Computed values

Ba<sub>10</sub>Sb<sub>4</sub>O<sub>3</sub> [#139] / r2SCAN+rVV10 / n(Ba 5p) per atom summed over filled states: 5.9 / band center ε_5p − E<sub>F</sub> of occupied Ba states: -14.72 eV / n(Sb 5s) per atom summed over filled states: 1.8 / band center ε_5s − E<sub>F</sub> of occupied Sb states: -9.26 eV / n(Sb 5p) per atom summed over filled states: 4.8 / band center ε_5p − E<sub>F</sub> of occupied Sb states: -2.49 eV
MnFe2CoP2 [Pmc21] / r2SCAN / n(Mn 3d) per atom summed over filled states: 5.7 / band center ε_3d − E<sub>F</sub> of occupied Mn states: -2.82 eV / n(Fe 3d) per atom summed over filled states: 6.9 / band center ε_3d − E<sub>F</sub> of occupied Fe states: -2.45 eV / n(Co 3d) per atom summed over filled states: 8.0 / band center ε_3d − E<sub>F</sub> of occupied Co states: -2.38 eV
PrOBr [#129], substitutional Zr on the Pr site / r2SCAN+rVV10 with HSE06 band edges / number of unpaired electrons outside 4f shells in charge state +1: 0.00 / number of unpaired electrons outside 4f shells in charge state 0: 1
In3AsSe2S [Pmn21] / r2SCAN+rVV10 and r2SCAN / largest longitudinal component of the piezoelectric stress tensor in any direction: 0.27 C m⁻² / maximum longitudinal piezoelectric coefficient d<sub>33</sub>*: 6.7 pC/N / largest shear piezoelectric strain coefficient: 14.9 pC/N / absolute value of the hydrostatic piezoelectric charge coefficient: 0.7 pC/N / largest longitudinal open-circuit electric field per unit uniaxial stress: 70.5 mV m/N / largest squared electromechanical coupling coefficient for thickness vibration: 1.4 %
KAu<sub>5</sub> [#191] / PBEsol + SOC / plasma energy ħω_p along a: 4.7 eV / c-axis plasma frequency: 5.9 eV
TiTa2Nb3 [P4/mmm] / HSE06 / E<sub>form</sub>: 0.06 eV/atom
C<sub>8</sub>H<sub>9</sub>NO<sub>6</sub> [#7] / r2SCAN+rVV10 / E_above_hull: 175 meV/atom / cohesive energy: 4.94 eV/atom / volumetric mass density: 1.68 g/cc
Sc<sub>2</sub>HfZr [#160] / r2SCAN / density of states at the Fermi level: 1.22 per eV per atom
(010) In<sub>2</sub>GaP<sub>2</sub>Sb surface [#8], 8.4 Å thick / HSE12s (remark: doubtful: it includes the strain energy of another functional's geometry) / specific surface energy: 0.53 J/m2
Ag<sub>4</sub>Al<sub>5</sub> [#2] / r2SCAN / unit cell dimension a: 4.965 Å / unit cell dimension b: 4.987 Å / cell parameter along the c axis: 7.325 Å / volumetric mass density: 6.377 g/cc / average nearest-neighbor distance ⟨d<sub>NN</sub>⟩: 2.753 Å
Ni<sub>2</sub>GaSe<sub>3</sub> [#9] / r2SCAN / volumetric mass density: 5.63 g/cc
Ta<sub>2</sub>Ru<sub>6</sub>C [#225] / r2SCAN / real part of the dielectric constant at a wavelength of 633 nm: 22 / imaginary part of the dielectric function at 633 nm: 21